We ran r²SCAN+rVV10 on K2MgP2S6 (P21/c) and found that its unit cell volume (Z = 2) is 533.9 Å³.

We ran DFT-PBEsol on YAl3O6 (R3) and found that its cell volume V (hexagonal axes, Z = 3) is 288.2 Å³ and its volume per atom is 9.608 Å³.

When Nb2WHfO8 (Cmmm) is calculated with DFT-r2SCAN, the unit cell volume (Z = 2) is 285.2 Å³ and the volume per atom is 11.88 Å³.

We ran DFT-PBE on CaMnGe (P4/nmm) and found that its unit cell volume (6 atoms) is 125.8 Å³.

We ran r²SCAN+rVV10 on HgInGaS4 (I-4) and found that its volume of the conventional unit cell (14 atoms) is 339.4 Å³.

When Rb2PdH4 (P42/mnm) is calculated with optB86b-vdW, the volume of the unit cell is 285.5 Å³ and the number of atoms in the cell is 14.

When Tl5PbSi3 (P-3m1) is calculated with DFT-r2SCAN, the volume of the conventional unit cell is 1994 Å³ and the number of formula units Z is 8.

We ran DFT-PBEsol on Mn3Co4Ge (P4/mmm) (remark: doubtful: it relaxed to a cell whose proportions differ from the given one's by over 8%) and found that its volume of the conventional unit cell (8 atoms) is 89.99 Å³.

When YPtBi (F-43m) is calculated with DFT-PBEsol, the unit-cell volume (12 atoms) is 294.3 Å³.

We ran r²SCAN+rVV10 on PbSnS2 (P21/c) and found that its volume of the conventional unit cell is 405.8 Å³, its number of atoms in the cell is 16 and its volume per atom is 25.36 Å³.

When Na2AcScSe4 (P2/m) is calculated with SevenNet-0 (machine-learned potential), the volume of the conventional unit cell (Z = 1) is 220.2 Å³.

When HfTiC2 (P4/mmm) is calculated with DFT (LDA), the unit-cell volume is 43.47 Å³, the number of formula units Z is 1 and the volume per atom is 10.87 Å³.

When Mg4HgSe5 (R-3m) is calculated with DFT-r2SCAN, the unit cell volume (hexagonal axes) is 635.6 Å³ and the number of formula units Z is 3.

When BaAu2Ga2 (I4/mmm) is calculated with DFT-PBEsol, the unit cell volume is 224.3 Å³ and the number of formula units Z is 2.

We ran DFT-PBEsol on HfVCSi (Pmn21) and found that its cell volume V (8 atoms) is 106.0 Å³.

We ran DFT-r2SCAN on LiZrIrGe (F-43m) and found that its conventional cell volume (Z = 4) is 244.3 Å³.